| Crystal | Symmetry | Functional | r²SCAN+U emission energy Eem of Mn²⁺ [eV] |
|---|---|---|---|
| LiCaLaWO6 | P21 | r²SCAN+U, scaled to measurement | 1.82 |